Computed values

Cr$_2$IrPt (space group Pmm2); r2SCAN; total magnetic moment per formula unit 0.00 μB